r2SCAN+rVV10 run on non-crystalline Si0.59B0.05N0.36 (density 2.596 g/cm³) (remark: a learned potential made the glass) finished: vibrational entropy at 300 K = 1.65 k_B per atom, E_ZPE = 93.1 meV atom⁻¹
r2SCAN+rVV10 run on non-crystalline Hf0.8Ti0.2O2 (remark: a learned potential made the glass) finished: vibrational entropy at 300 K = 2.38 k_B per atom, E_ZPE = 68.9 meV atom⁻¹
DFT-r2SCAN run on a-B33Ni50W17 (remark: a learned potential made the glass) finished: vibrational entropy at 300 K = 2.90 k_B per atom, E_ZPE = 55.1 meV atom⁻¹
r2SCAN+rVV10 run on non-crystalline HfO2-SrO-Al2O3-BaO (24.4 mol% SrO, 11.1 mol% Al2O3 and 11.1 mol% BaO, balance HfO2) (remark: a learned potential made the glass) finished: vibrational entropy at 300 K = 2.63 k_B per atom, E_ZPE = 65.6 meV atom⁻¹
DFT-r2SCAN run on a-B5Co71Mo6P18 (remark: a learned potential made the glass) finished: vibrational entropy at 300 K = 3.31 k_B per atom, E_ZPE = 42.7 meV atom⁻¹
r2SCAN+rVV10 run on non-crystalline Al2O3-K2O-SiO2-SrO (26.4 mol% SiO2, 20.7 mol% K2O and 8.3 mol% SrO, balance Al2O3) (remark: a learned potential made the glass) finished: vibrational entropy at 300 K = 2.20 k_B per atom, E_ZPE = 83.0 meV atom⁻¹
r2SCAN+rVV10 run on amorphous Ga65In27Zn8 oxide (remark: a learned potential made the glass) finished: vibrational entropy at 300 K = 2.45 k_B per atom, E_ZPE = 67.2 meV atom⁻¹
r2SCAN+rVV10 run on non-crystalline C19H16O7Si58 (density 2.292 g/cm³) (remark: a learned potential made the glass) finished: vibrational entropy at 300 K = 1.64 k_B per atom, E_ZPE = 104 meV atom⁻¹
r2SCAN+rVV10 run on non-crystalline HfO2-ZnO (30 mol% ZnO, balance HfO2) (remark: a learned potential made the glass) finished: vibrational entropy at 300 K = 2.56 k_B per atom, E_ZPE = 64.8 meV atom⁻¹
r2SCAN+rVV10 run on non-crystalline PbO-Bi2O3-BaO-TeO2 (22.2 mol% TeO2, 11.1 mol% Bi2O3 and 11.1 mol% BaO, balance PbO) (remark: a learned potential made the glass) finished: vibrational entropy at 300 K = 3.87 k_B per atom, E_ZPE = 46.7 meV atom⁻¹
DFT-r2SCAN run on a-Si21Zr79 (remark: a learned potential made the glass) finished: vibrational entropy at 300 K = 4.14 k_B per atom, E_ZPE = 31.4 meV atom⁻¹
r2SCAN+rVV10 run on non-crystalline ZrO2-La2O3-HfO2 (19.4 mol% HfO2 and 14.3 mol% La2O3, balance ZrO2) (remark: a learned potential made the glass) finished: vibrational entropy at 300 K = 2.54 k_B per atom, E_ZPE = 63.4 meV atom⁻¹
r2SCAN+rVV10 run on non-crystalline Ge12Sb34Se54 (remark: a learned potential made the glass) finished: vibrational entropy at 300 K = 5.28 k_B per atom, E_ZPE = 23.1 meV atom⁻¹
r2SCAN+rVV10 run on non-crystalline HfO2-Ta2O5-SiO2 (14.5 mol% SiO2 and 11.7 mol% Ta2O5, balance HfO2) (remark: a learned potential made the glass) finished: vibrational entropy at 300 K = 2.36 k_B per atom, E_ZPE = 73.3 meV atom⁻¹
r2SCAN+rVV10 run on non-crystalline ZrO2-HfO2-La2O3 (32.8 mol% HfO2 and 2.6 mol% La2O3, balance ZrO2) (remark: a learned potential made the glass) finished: vibrational entropy at 300 K = 2.37 k_B per atom, E_ZPE = 67.1 meV atom⁻¹
r2SCAN+rVV10 run on non-crystalline Bi2O3-PbO-BaO (27.4 mol% Bi2O3 and 25.5 mol% BaO, balance PbO) (remark: a learned potential made the glass) finished: vibrational entropy at 300 K = 3.96 k_B per atom, E_ZPE = 43.5 meV atom⁻¹